Calculations on VAlB4 (Immm, #71) with DFT-r2SCAN yield a ρλ along the worst axis of 19.0 ×10⁻¹⁶ Ω m².
Calculations on Ti2MoAl (P4/mmm, #123) with DFT-r2SCAN yield a ρλ along the worst axis of 17.7 ×10⁻¹⁶ Ω m².
Calculations on BaCaZn10 (Pmmm, #47) with DFT-r2SCAN yield a ρλ along the worst axis of 21.8 ×10⁻¹⁶ Ω m².
Calculations on Pd2CuZn5 (I4/mmm) with DFT-r2SCAN yield a ρλ along the worst axis of 9.19 ×10⁻¹⁶ Ω m².
With DFT-r2SCAN, we obtain for Ca2Au3Ge (Pmm2, #25) a ρλ along the worst axis of 18.1 ×10⁻¹⁶ Ω m².
Calculations on La3Rh2In4 (P-6) with DFT-r2SCAN yield a ρλ along the worst axis of 44.6 ×10⁻¹⁶ Ω m².
Calculations on La8P3Se4S (R-3m, #166) with r²SCAN+rVV10 yield a ρλ along the worst axis of 27.4 ×10⁻¹⁶ Ω m².
Calculations on Si3C (P-4m2, #115) with DFT-r2SCAN yield a ρλ along the worst axis of 150 ×10⁻¹⁶ Ω m².
Calculations on Y2Au2Bi (P4/mbm) with r²SCAN+rVV10 yield a ρλ along the worst axis of 31.7 ×10⁻¹⁶ Ω m².
With r²SCAN+rVV10, we obtain for Sr6RhPd (Amm2) a ρλ along the worst axis of 46.8 ×10⁻¹⁶ Ω m².
With DFT-r2SCAN, we obtain for LaAg4ZnAl2 (R-3m, #166) a ρλ along the worst axis of 24.2 ×10⁻¹⁶ Ω m².
With DFT-r2SCAN, we obtain for Sc3Cu4Si2 (P-62m, #189) a ρλ along the worst axis of 20.5 ×10⁻¹⁶ Ω m².
Calculations on BaYCuSi3 (Fmmm, #69) with DFT-r2SCAN yield a ρλ along the worst axis of 40.7 ×10⁻¹⁶ Ω m².
Calculations on VFe6Rh (P4/mmm, #123) with DFT-r2SCAN yield a ρλ along the worst axis of 13.6 ×10⁻¹⁶ Ω m² and a transport spin polarization of 24 %.
With DFT-r2SCAN, we obtain for Ti5RhIr6 (Immm, #71) a ρλ along the worst axis of 43.5 ×10⁻¹⁶ Ω m².
With DFT-r2SCAN, we obtain for YMo2Fe2 (I4/mmm, #139) a ρλ along the worst axis of 15.7 ×10⁻¹⁶ Ω m².
With DFT-r2SCAN, we obtain for Sc5AuGa2 (I4/mcm) a ρλ along the worst axis of 50.3 ×10⁻¹⁶ Ω m².
Calculations on PuRuSb (P-62m, #189) with DFT-r2SCAN yield a ρλ along the worst axis of 45.3 ×10⁻¹⁶ Ω m² and a transport spin polarization of -66 %.
Calculations on CaLaGa4 (Immm, #71) with DFT-r2SCAN yield a ρλ along the worst axis of 57.9 ×10⁻¹⁶ Ω m².
With DFT-r2SCAN, we obtain for MnCoP6 (C2/m, #12) a ρλ along the worst axis of 46.4 ×10⁻¹⁶ Ω m² and a transport spin polarization of -64 %.
With DFT-r2SCAN, we obtain for Sc8P3Te3S (R-3m, #166) a ρλ along the worst axis of 75.5 ×10⁻¹⁶ Ω m².
Calculations on La2MgAu4Ga3 (P-4m2) with DFT-r2SCAN yield a ρλ along the worst axis of 27.7 ×10⁻¹⁶ Ω m².
With DFT-r2SCAN, we obtain for Au4In2SnBi (Fmmm) a ρλ along the worst axis of 10.9 ×10⁻¹⁶ Ω m².
With DFT-r2SCAN, we obtain for Sc3ZrGa12 (P4/mmm, #123) a ρλ along the worst axis of 12.5 ×10⁻¹⁶ Ω m².